Calculated properties

Crystal	Space group	Functional	Remark	Result
TiCaTeO₆	P312, #149	r²SCAN	-	electron effective mass 0.97 m₀
sodium technetium oxide (NaTcO₄)	P2₁/c, #14	HSE06	-	calculated smallest direct gap 4.79 eV
strontium gold nitride (Sr₂AuN)	R-3m, #166	EV93	doubtful	hole eff. mass (directional harmonic avg.) 1.759 m₀
molybdenum aluminum silicide (Mo₃Al₂Si₄)	C2, #5	r²SCAN	-	density ρ 6.04 g/cc; energy above the lowest-energy combination of other phases 2 meV atom⁻¹; cohesive energy (E_coh) 5.19 eV per atom; density of states at the Fermi level 0.49 per eV per atom
Hf₆Os₇Al₁₆ intermetallic	Fm-3m, #225	r²SCAN	-	unscreened plasma energy of the conduction electrons 2.14 eV; lowest plasmon energy ħω_pl 19.84 eV; localized surface plasmon resonance quality factor −ε1/ε2 at 633 nm 0.00; solar absorptance at zero transmittance 41 %; luminous transmittance of a 10 nm thick film 29 %; average interband ε₂ between 800 and 2500 nm 51
Zn₂SrBaO₂Te₂	P3m1, #156	r²SCAN	signs depend on the cell's orientation	second-order nonlinear coefficient d33 6.92 pm/V; second-order nonlinear coefficient d22 -1.86 pm/V; second-order nonlinear coefficient d31 0.68 pm/V
Nb₂VBi intermetallic	P4/mmm, #123	WC	-	near-Fermi-level density of states (DOS, window half-width ≈ 0.4 eV) 0.779 states/eV per atom
lanthanum hafnium phosphide (La₃HfP₅)	P6₃/mcm, #193	r²SCAN	-	density of states at the Fermi level with spin-orbit coupling 0.24 per eV per atom; cohesion energy calculated with SO coupling 5.29 eV per atom